DFT results

crystal, symmetry, method, result
Tl3YAc2S6, C2/m, r²SCAN+rVV10, nearest-neighbour bond length d(Y–S) 2.77 Å; nearest-neighbour bond length d(Ac–S) 2.97 Å; nearest-neighbour bond length d(Tl–S) 3.19 Å
NaPtRhO4, Imma, DFT (r2SCAN), nearest-neighbour bond length d(Pt–O) 2.04 Å; nearest-neighbour bond length d(Rh–O) 2.05 Å; nearest-neighbour bond length d(Na–O) 2.21 Å
CmBr2Cl, Pm, r²SCAN+rVV10, closest curium–chlorine separation 2.84 Å; closest curium–bromine separation 2.98 Å
Ba2CoMnAl2F14, C2/c, r²SCAN+U, nearest-neighbour bond length d(Al–F) 1.78 Å; nearest-neighbour bond length d(Co–F) 2.01 Å; nearest-neighbour bond length d(Mn–F) 2.08 Å; nearest-neighbour bond length d(Ba–F) 2.70 Å
CuZn2AsO6, C2/c, DFT (r2SCAN), nearest-neighbour bond length d(As–O) 1.77 Å; nearest-neighbour bond length d(Cu–O) 1.86 Å; nearest-neighbour bond length d(Zn–O) 1.93 Å
MgZr2Au2, P4/mbm, DFT (r2SCAN), nearest-neighbour bond length d(Zr–Au) 2.78 Å; nearest-neighbour bond length d(Mg–Au) 2.96 Å
NaAgCl3, R-3c, DFT (r2SCAN), nearest-neighbour bond length d(Ag–Cl) 2.55 Å; nearest-neighbour bond length d(Na–Cl) 2.77 Å
Cs2Sn2Ge2O7, P-3m1, DFT (r2SCAN), nearest-neighbour bond length d(Ge–O) 1.75 Å; nearest-neighbour bond length d(Sn–O) 2.10 Å; nearest-neighbour bond length d(Cs–O) 3.14 Å
LaY3Pd12, P4/mmm, DFT (r2SCAN), nearest-neighbour Pd–Pd distance 2.89 Å; nearest-neighbour bond length d(Y–Pd) 2.89 Å; nearest-neighbour bond length d(La–Pd) 2.91 Å
Zr3SbSe8, R-3m, r²SCAN+rVV10, nearest-neighbour bond length d(Zr–Se) 2.70 Å; nearest-neighbour bond length d(Sb–Se) 2.74 Å
LaCr3Ti4O12, Im-3, r²SCAN+U, nearest-neighbour bond length d(Ti–O) 1.99 Å; nearest-neighbour bond length d(Cr–O) 2.05 Å; nearest-neighbour bond length d(La–O) 2.64 Å
Ta4FeRu3, I4/mmm, DFT (r2SCAN), nearest-neighbour bond length d(Ta–Fe) 2.69 Å; nearest-neighbour bond length d(Ta–Ru) 2.69 Å
RbMnI2Br, I4cm, r²SCAN+U+rVV10, nearest-neighbour bond length d(Mn–Br) 2.52 Å; nearest-neighbour bond length d(Mn–I) 2.86 Å; nearest-neighbour bond length d(Rb–I) 3.67 Å
Ca3In2Ge3, Cmcm, DFT (r2SCAN), nearest-neighbour bond length d(In–Ge) 2.78 Å; nearest-neighbour bond length d(Ca–Ge) 3.06 Å
TlRhF6, C2/m, r²SCAN+rVV10, nearest-neighbour bond length d(Rh–F) 1.96 Å; nearest-neighbour bond length d(Tl–F) 2.16 Å
Ti2RuPt, Cmcm, DFT (r2SCAN), nearest-neighbour bond length d(Ti–Pt) 2.60 Å; nearest-neighbour bond length d(Ti–Ru) 2.63 Å
IrPtGa2, P4/mmm, DFT (r2SCAN), nearest-neighbour bond length d(Ir–Ga) 2.62 Å; nearest-neighbour bond length d(Pt–Ga) 2.73 Å
WCrAl2, P4mm, DFT (r2SCAN), nearest-neighbour bond length d(W–Cr) 2.55 Å; nearest-neighbour bond length d(Cr–Al) 2.62 Å; nearest-neighbour Al–Al distance 2.69 Å
Sc2MgAu4Sn, R-3m, DFT (r2SCAN), nearest-neighbour bond length d(Mg–Au) 2.76 Å; nearest-neighbour bond length d(Sc–Au) 2.82 Å; nearest-neighbour bond length d(Au–Sn) 2.97 Å
CoMn2O6, Cmce, r²SCAN+U+rVV10, nearest-neighbour bond length d(Co–O) 1.88 Å; nearest-neighbour bond length d(Mn–O) 1.90 Å
SrZn13, Fm-3c, DFT (r2SCAN), nearest-neighbour Zn–Zn distance 2.54 Å; nearest-neighbour bond length d(Sr–Zn) 3.52 Å
Ag2CuNiF6, P2_1/c, r²SCAN+U, nearest-neighbour bond length d(Cu–F) 1.91 Å; nearest-neighbour bond length d(Ni–F) 1.98 Å; nearest-neighbour bond length d(Ag–F) 2.43 Å
Nb4VW3, Pmmn, DFT (r2SCAN), nearest-neighbour bond length d(V–W) 2.72 Å; nearest-neighbour W–W distance 2.72 Å; nearest-neighbour bond length d(Nb–W) 2.76 Å
Gd2PIBr, P3m1, r²SCAN+rVV10, nearest-neighbour bond length d(Gd–P) 2.80 Å; nearest-neighbour bond length d(Gd–Br) 2.97 Å; nearest-neighbour bond length d(Gd–I) 3.14 Å
Tl2O2BrCl, Pmm2, r²SCAN+rVV10, nearest-neighbour bond length d(Tl–O) 2.21 Å; nearest-neighbour bond length d(Tl–Cl) 2.62 Å; nearest-neighbour bond length d(Tl–Br) 2.73 Å
Ti2OsPtSb2, I-42d, DFT (r2SCAN), nearest-neighbour bond length d(Os–Sb) 2.65 Å; nearest-neighbour bond length d(Ti–Os) 2.65 Å; nearest-neighbour bond length d(Pt–Sb) 2.69 Å
CuCoPtS4, Imma, DFT (r2SCAN), nearest-neighbour bond length d(Co–S) 2.26 Å; nearest-neighbour bond length d(Cu–S) 2.29 Å; nearest-neighbour bond length d(Pt–S) 2.37 Å
K4Sr(CN2)3, Im-3m, DFT (r2SCAN), nearest-neighbour bond length d(C–N) 1.24 Å; nearest-neighbour bond length d(Sr–N) 2.65 Å; nearest-neighbour bond length d(K–N) 2.84 Å
Ca2ScMoO6, P2_1/c, r²SCAN+U, nearest-neighbour bond length d(Mo–O) 1.91 Å; nearest-neighbour bond length d(Sc–O) 2.07 Å; nearest-neighbour bond length d(Ca–O) 2.31 Å
TiTaB3, Cmcm, DFT (r2SCAN), nearest-neighbour B–B distance 1.74 Å; nearest-neighbour bond length d(Ta–B) 2.37 Å; nearest-neighbour bond length d(Ti–B) 2.38 Å
PrCo2B2, I4/mmm, DFT (r2SCAN), nearest-neighbour bond length d(Co–B) 1.97 Å; nearest-neighbour bond length d(Pr–B) 3.04 Å
P4O6, P2_1/m, r²SCAN+rVV10, nearest-neighbour bond length d(P–O) 1.64 Å